Calculated properties

monoclinic POFCl2 (No. 14), under 4 GPa; G0W0+BSE; binding energy E_bind of the lowest momentum-direct exciton: 2.421 eV; excitation energy of the lowest-lying bright excitonic state: 7.303 eV; n(589 nm) with excitonic effects: 1.685
monoclinic Y2Zr2O7 (yttrium zirconium oxide) (No. 12); TASK; theoretical minimum direct energy gap: 6.308 eV
monoclinic intermetallic ScAu8Al2 (No. 12); r²SCAN; electric field gradient V_zz at Sc: 1.13 ×10²¹ V/m²; Sc quadrupolar asymmetry parameter η_Q: 0.39; Sc quadrupolar coupling magnitude: 5.99 MHz; highest ν_NQR(Sc): 1.26 MHz; electric field gradient V_zz at Al: 1.04 ×10²¹ V/m²; Al quadrupolar asymmetry parameter η_Q: 0.05
tetragonal ordered Mg0.2Cd0.8O (No. 82); r²SCAN; ρ: 6.02 g/cm3; ΔE vs. competing phases: 102 meV atom⁻¹; cohesive energy of the solid: 3.52 eV/atom
RbPuSbO6 (Imma); r²SCAN; magnitude of m_s(Pu) with SOC: 1.82 Bohr magnetons
orthorhombic MgZn2S3 (magnesium zinc sulfide) (No. 36), hole transport; r2SCAN+SOC; Seebeck coefficient α for a doping density of 1e+18/cm³ at 300 K: 599 μV/K; Seebeck coefficient α for a doping density of 1e+19/cm³ at 300 K: 402 μV/K; Seebeck coefficient α for a doping density of 1e+20/cm³ at 300 K: 219 μV/K; Seebeck coefficient α for a doping density of 1e+21/cm³ at 300 K: 80 μV/K
orthorhombic MgAl2SiN4 (No. 31), temperature: 300, grain: 20; r²SCAN; lattice contribution to the thermal conductivity at 300 K, maximized over direction (Boltzmann equation, r2SCAN functional): 105.72 W m-1 K-1; isotopically pure average lattice thermal conductivity at 300 K (r2SCAN, BTE): 106.61 W m-1 K-1; 4-phonon to total scattering rate ratio for heat-carrying modes (phonon BTE, r2SCAN, 300 K): 1.9 %; κ-weighted median phonon MFP (r2SCAN, BTE, 300 K): 262.1 nm; lattice contribution to the thermal conductivity along a at 300 K (Boltzmann transport, r2SCAN functional): 102.48 W m-1 K-1; lattice thermal conductivity along the b axis at 300 K (BTE, r2SCAN): 98.46 W m-1 K-1
Ca3Ag2In9 (Immm); r²SCAN; 450 nm reflectance: 66 %; 550 nm reflectance: 65 %; 633 nm reflectance: 65 %; 650 nm reflectance: 65 %